{"formula": "cubic Si19C4", "sg": "P-43n", "case": "temperature: 900, bands: hse06, carriers: holes, doping: 19", "xc": "perturbation theory (r2SCAN)", "ε∞ (AMSET input)": 10.0}
{"formula": "monoclinic Ag2Ga2TeSe3", "sg": "C2", "xc": "r2SCAN+rVV10 and r2SCAN", "Fröhlich coupling constant α for electrons": 0.216, "stabilisation energy of the electron polaron [meV]": 5.3, "polaron effective mass m*p (electron) [mₑ]": 0.097, "valence-band Fröhlich constant": 0.423, "hole polaron stabilization energy [meV]": 10, "⟨ħω_LO⟩ [meV]": 25}